Computed values

- Hf2Pt2In (P4/mbm, No. 127): r2SCAN meta-GGA electrons per atom (filled shells, Hf 5d) 2.9, band centre from the Fermi level (filled shells, Hf 5d) -3.16 eV, electrons per atom (filled shells, Pt 5d) 8.9, band centre from the Fermi level (filled shells, Pt 5d) -4.19 eV, electrons per atom (filled shells, In 5s) 1.1, band centre from the Fermi level (filled shells, In 5s) -6.32 eV
- CeZnPb (P6_3/mmc, No. 194): SevenNet-l3i5 (machine-learned potential) bulk modulus 46 GPa